Computed values

## CaErO(BO3) [Pnma]
DFT (r2SCAN) results
unit cell volume: 350.3 Å³
number of atoms in the cell: 28

## Au₆GaIn₁₇Ni₃ [P31m, trigonal]
DFT (r2SCAN) results
unit cell volume (27 atoms): 591.8 Å³
volume per atom: 21.92 Å³

## B₂LiNaO₄ [C2, monoclinic]
DFT-PBE results
unit cell volume: 390.3 Å³
number of formula units Z: 6

## N₂TiZr [C2/m, monoclinic]
DFT (LDA) results
conventional cell volume (16 atoms): 165.8 Å³
volume per atom: 10.37 Å³

## Hg₄SSe₃ [R3̄m, rhombohedral]
DFT-PBEsol results
unit cell volume (hexagonal axes): 531.2 Å³
number of formula units Z: 3

## Ge₃Pb₂Si [P3m1, trigonal]
PET-MAD-S 1.6 (machine-learned potential) results
volume of the unit cell: 170.5 Å³
number of formula units Z: 1

## MgZn5S3Se3 [P3m1]
CAM-B3LYP results
cell volume V: 263.8 Å³
number of atoms in the cell: 12

## orthorhombic BaCl₂
MACE-MPA-0+D3(BJ) (machine-learned potential) results
conventional cell volume: 354.3 Å³
number of atoms in the cell: 12

## O₃RuSb [Pm3̄m, cubic]
BEEF-vdW results
unit cell volume (5 atoms): 63.01 Å³

## Hg₂MgTe₅Zn₂ [F222, orthorhombic]
DFT-PBEsol results
remark: doubtful: it relaxed to a cell whose proportions differ from the given one's by over 8%
unit cell volume: 1264 Å³
number of formula units Z: 4

## AlHf₂LiO₆ [Pmm2, orthorhombic]
DFT (r2SCAN) results
unit-cell volume: 125.1 Å³
number of atoms in the cell: 10

## TaCo3 [I4/mmm]
DFT-PBEsol results
conventional cell volume: 94.13 Å³
number of formula units Z: 2

## AgCu₃Hf₂S₄Se₂ [P1, triclinic]
DFT-PBEsol results
cell volume V (12 atoms): 250.7 Å³

## La₂Mo₂O₇ [I4₁/a, tetragonal]
r²SCAN+U results
unit cell volume: 600.2 Å³
number of atoms in the cell: 44

## Fe₃O₈Pb₂Y [P4/mmm, tetragonal]
DFT (r2SCAN) results
unit-cell volume: 177.1 Å³
number of formula units Z: 1
volume per atom: 12.65 Å³

## Al₂Sc₂Zr [I4/mmm, tetragonal]
DFT (r2SCAN) results
unit cell volume (10 atoms): 205.4 Å³
volume per atom: 20.54 Å³